DFT results

## (0001) Ga2NiS4 surface (space group P-3m1, no. 164), S-terminated, with Ga beneath
r2SCAN+rVV10 results
cleavage energy: 17.0 meV/Å^2
half the trace of the surface stress tensor (tensile positive): 0.0 N/m